{"compound": "ScIrPdZn", "space_group": "F4̄3m, no. 216", "method": "r²SCAN", "Sc-3d N(EF) per eV per Sc atom": 0.27, "Ir-5d N(EF) per eV per Ir atom": 0.16, "Pd-4d N(EF) per eV per Pd atom": 0.16, "Zn-3d N(EF) per eV per Zn atom": 0.006}
{"compound": "UPuFeRu", "space_group": "F-43m", "method": "r²SCAN", "U-6d N(EF) per eV per U atom": 0.31, "U-5f N(EF) per eV per U atom": 0.73, "Pu-6d N(EF) per eV per Pu atom": 0.27, "Pu-5f N(EF) per eV per Pu atom": 1.12, "Fe-3d N(EF) per eV per Fe atom": 0.46, "Ru-4d N(EF) per eV per Ru atom": 0.39}